DFT results

ZnTe, interstitial Te
functional: r²SCAN+rVV10 with HSE06 band edges
zero phonon line (electron capture at charge +1): 1.97 eV
relaxation energy (electron capture at charge +1): 0.15 eV
mean phonon energy (electron capture at charge +1): 21 meV
lower bound on the Huang Rhys factor (electron capture at charge +1): 6.9
classical barrier to nonradiative capture (electron capture at charge +1): 5.67 eV
emission peak if radiative (electron capture at charge +1): 1.82 eV

Sc2Zr3Zn2 in R3m
functional: r2SCAN
remark: metallic, and in good metals electrons carry most of the heat
bulk over shear modulus: 1.95
longitudinal sound speed: 5.03 km/s
transverse sound speed: 2.78 km/s
mean sound speed: 3.09 km/s
Debye temperature: 335 K
minimum lattice thermal conductivity: 0.78 W/(m K)

CaZr2Ir3 in P4/mmm
functional: r2SCAN
remark: metallic, and in good metals electrons carry most of the heat
bulk over shear modulus: 3.26
longitudinal sound speed: 3.97 km/s
transverse sound speed: 1.85 km/s
mean sound speed: 2.09 km/s
Debye temperature: 234 K
minimum lattice thermal conductivity: 0.60 W/(m K)

BaLa8Ir5 in C2/m
functional: r2SCAN
net moment: 0.0 μB/atom

Na2HfSnSe4 in P2/m
functional: r²SCAN+rVV10
mean Bader basin volume (Na): 9.6 Å³
mean Bader basin volume (Hf): 13.9 Å³
mean Bader basin volume (Sn): 21.9 Å³
mean Bader basin volume (Se): 35.0 Å³

Y8GeP3S4 in R-3m
functional: r2SCAN
electrons per atom (filled shells, Y 4d): 2.0
electrons per atom (filled shells, Ge 4s): 1.3
band centre from the Fermi level (filled shells, Ge 4s): -8.55 eV
electrons per atom (filled shells, Ge 4p): 3.2
band centre from the Fermi level (filled shells, Ge 4p): -1.96 eV
electrons per atom (filled shells, P 3p): 4.0

InSbS4 in P2/m, -1.5% uniaxial strain along [010]
functional: r²SCAN+D3(BJ)
volume: 23 Å³/atom

Hf5ZrIn6 in Immm
functional: r2SCAN
volume: 21 Å³/atom

NbW2Mo8 in C2/m, +1.2% biaxial strain in the (001) plane
functional: PBEsol
volume: 16 Å³/atom

Na2SrPbBr6 in R3
functional: WC
mean electron mass: 1.36 m_e

SnSi5 in Cmc21
functional: r2SCAN
longitudinal speed of sound in a polycrystal: 6.611 km/s
transverse speed of sound in a polycrystal: 3.835 km/s
elastic Debye temperature: 441.0 K

C5H4CuN2O4 in P21/c
functional: r²SCAN+rVV10
energy above hull: 166 meV/atom
cohesive energy: 5.10 eV/atom
density: 2.30 g/cm³

CuBe2GaTe4 in I-42m
functional: r²SCAN+rVV10
rms displacement at 298 K (Te, c): 0.090 Å
rms displacement at 298 K (Te, perpendicular to c): 0.090 Å

Sb2O2(SO4) in P21212
functional: r²SCAN and r²SCAN+rVV10
refractive indices for light polarised (along a): 1.930
refractive indices for light polarised (along b): 1.954
refractive indices for light polarised (along c): 1.811

SrPd3As in P4/nmm
functional: r2SCAN
elastic constant (C11): 132 GPa
elastic constant (C12): 59.6 GPa
elastic constant (C13): 95.0 GPa
elastic constant (C33): 163 GPa
elastic constant (C44): 42.5 GPa
elastic constant (C66): 44.7 GPa

ZrCrAs in P-62m
functional: r2SCAN
field gradient Vzz (Zr): -4.28 ×10²¹ V/m²
field gradient's asymmetry (Zr): 0.15
quadrupole coupling size (Zr): 18.2 MHz
highest NQR line (Zr): 5.44 MHz
field gradient Vzz (Cr): 1.07 ×10²¹ V/m²
field gradient's asymmetry (Cr): 0.22

LaRhGe2 in Immm
functional: r2SCAN
volume: 20 Å³/atom

V4CrW in P2/m
functional: r2SCAN
volume: 13 Å³/atom

Co2N in P-4m2
functional: r2SCAN
density: 7.31 g/cm³
energy above competing phases: 243 meV/atom
cohesive energy: 4.51 eV/atom
states at Fermi level: 0.28 per eV per atom
measured: Co2N (Pnnm): density = 7.66 g/cm³ (X-ray density)

Mg3CrN3 in Cmcm
functional: r²SCAN shifted to the HSE06 gap
refractive index at long wavelengths: 2.90
electronic permittivity: 8.43
refractive index at 589 nm: 3.96
birefringence at long wavelengths: 0.968
birefringence at 589 nm: 3.199
onset of direct absorption at 1 per μm: 1.60 eV

amorphous B19.8Si19.1O47.7N13.4
functional: r²SCAN+rVV10
remark: a learned potential made the glass
density: 2.178 g/cm³
Young's modulus: 63.455 GPa
mean coordination of the cations: 3.457
mean bond length: 1.541 Å
formation energy: -2.297 eV/atom

Y4CuC2S in P-6m2
functional: r2SCAN
absorption of a small sphere in water (400 to 700 nm): 16 μm²/μm³
absorption of a small sphere in water (700 to 1350 nm): 3.5 μm²/μm³

alpha-BeH2 in Ibam
functional: MS2
computed least direct gap: 5.98 eV

HfPd6Ga in P4/mmm, (201) surface
functional: r2SCAN
surface energy: 1.6 J/m2